r²SCAN with HSE06's shift predicts that amorphous Si44H24C20N12 at 2.240 g/cm³ (remark: a learned potential made the glass; this method failed a lab check: refractive index) has a n(633 nm) of 2.477.
r²SCAN+U predicts that monoclinic KFeBP2O8(OH) (P21/c, monoclinic) has a magnitude of CQ(B) of 0.212 MHz and a highest-frequency B NQR line of 0.114 MHz.